First-principles data

BaClBr (space group P4/nmm) | PET-OMAD-S (machine-learned potential) | cell volume V 205.3 Å³ | number of formula units Z 2 | volume per atom 34.22 Å³
As3GaIn3Sb (space group Amm2, orthorhombic) | PBEsol | volume of the conventional unit cell 453.2 Å³ | number of atoms in the cell 16
ClErS (space group Pmmn, orthorhombic) | r2SCAN+rVV10 | conventional cell volume 154.4 Å³ | number of formula units Z 2 | volume per atom 25.73 Å³
Cd3S4Se2Zn3 (space group P3m1, trigonal) | PBEsol | cell volume V 275.6 Å³ | number of atoms in the cell 12 | volume per atom 22.97 Å³
H4La3Si (space group P4/mmm, tetragonal) | r²SCAN | conventional cell volume (Z = 1) 140.2 Å³ | volume per atom 17.52 Å³
Cu3Pd2 (space group I4/mmm, tetragonal) | PBEsol | conventional cell volume 126.8 Å³ | number of formula units Z 2
Cd2Mg3O5 (space group P21/m, monoclinic) | r²SCAN | cell volume 876.8 Å³ | number of formula units Z 8
RbKLiP (space group P21/m) | HSE06 | unit cell volume 241.0 Å³ | number of formula units Z 2
MgCd3Zn2O6 (space group Cm) | HSE06 | unit cell volume 337.0 Å³ | number of formula units Z 2
BOsTaW (space group Cmc21, orthorhombic) | PBEsol | cell volume (Z = 4) 209.1 Å³
Ba2O6TeZn (space group Fm-3m, cubic) | r²SCAN | unit cell volume 540.8 Å³ | number of atoms in the cell 40 | volume per atom 13.52 Å³
NbO8Tl6V (space group Amm2, orthorhombic) | PBE | cell volume V (Z = 2) 699.0 Å³ | volume per atom 21.84 Å³